Computed values

## tetragonal Cs₂HgPtBr₆ (cesium mercury platinum bromide) [I4/mmm]
r2SCAN+rVV10 results
cell volume V (20 atoms): 672.4 Å³
volume per atom: 33.62 Å³

## Li2NaZnF6 [Fm-3m]
DFT-r2SCAN results
cell volume V (Z = 4): 517.1 Å³

## monoclinic RbKTl₂Au₄Te₄ [C2/m]
DFT-r2SCAN results
cell volume V: 755.6 Å³
number of formula units Z: 2
volume per atom: 31.49 Å³

## orthorhombic Zn₃ScS₄ (zinc scandium sulfide) [Cmmm]
N12 results
cell volume V: 262.0 Å³
number of formula units Z: 2

## brookite titania [Pbca]
DFT-PBE results
cell volume V: 264.1 Å³
number of atoms in the cell: 24

## monoclinic AlNO₄ [C2]
r2SCAN+rVV10 results
cell volume V: 1649 Å³
number of atoms in the cell: 144
volume per atom: 11.45 Å³

## hexagonal Sr₃La₂Sb₃ (strontium lanthanum antimonide) [P6₃/mcm]
DFT-PBE results
cell volume V (16 atoms): 564.8 Å³
volume per atom: 35.30 Å³

## rhombohedral KSr₃(CO₃)₄ [R32]
DFT-r2SCAN results
cell volume V (hexagonal axes, 60 atoms): 922.8 Å³

## monoclinic V₃Ni₅Sb₅ (vanadium nickel antimonide) [C2]
DFT-r2SCAN results
cell volume V: 473.5 Å³
number of atoms in the cell: 26

## Na3BiTe4 [I-43m]
r2SCAN+rVV10 results
cell volume V (Z = 2): 509.3 Å³
volume per atom: 31.83 Å³

## rhombohedral Ru₂PtNiAl₄ intermetallic [R3̄m]
DFT (LDA) results
cell volume V (hexagonal axes, 24 atoms): 305.9 Å³

## tetragonal ordered In₀.₅Al₀.₅Au [P4/mmm]
HISS+SOC results
cell volume V (4 atoms): 71.92 Å³

## ZrTaAg [P4/nmm]
PET-OMAD-S (machine-learned potential) results
cell volume V: 111.9 Å³
number of formula units Z: 2

## monoclinic Sr₂ZnO₂Br₂ [C2/m]
AM05 results
cell volume V (14 atoms): 300.0 Å³
volume per atom: 21.43 Å³

## rhombohedral ordered HgTe₀.₅S₀.₅ [R3̄m]
PET-OMat-S (machine-learned potential) results
cell volume V (hexagonal axes): 304.3 Å³
number of atoms in the cell: 12

## rhombohedral ordered Sr₀.₅Ca₀.₅Te [R3̄m]
DFT-r2SCAN results
cell volume V (hexagonal axes, 12 atoms): 421.7 Å³
volume per atom: 35.14 Å³

## Fe13CoIr2 [P4/mmm]
r2SCAN+rVV10 results
cell volume V (Z = 1): 192.0 Å³
volume per atom: 12.00 Å³

## cubic cerium mononitride [Fm3̄m]
revPBE+D3 results
cell volume V (8 atoms): 124.9 Å³

## tetragonal TiSn₃O₆ (titanium tin oxide) [P4/mmm]
DFT (LDA) results
cell volume V (10 atoms): 124.4 Å³
volume per atom: 12.44 Å³

## monoclinic Pd₅Te₂ (palladium telluride) [C2/m]
r2SCAN+rVV10 results
cell volume V (28 atoms): 482.2 Å³

## monoclinic Y₆Sb₃Te₂Se [C2/m]
DFT-r2SCAN results
cell volume V: 688.5 Å³
number of atoms in the cell: 24
volume per atom: 28.69 Å³

## monoclinic Sc₄PAsSb₂ [P2/m]
vdW-DF-cx results
cell volume V (8 atoms): 175.5 Å³

## monoclinic Pt₂Ru₂GeSi₃ [Pm]
PET-OMAD-S (machine-learned potential) results
cell volume V: 114.0 Å³
number of atoms in the cell: 8

## hexagonal Sc₆CoTe₂ (scandium cobalt telluride) [P6̄2m]
DFT-r2SCAN results
cell volume V: 195.5 Å³
number of formula units Z: 1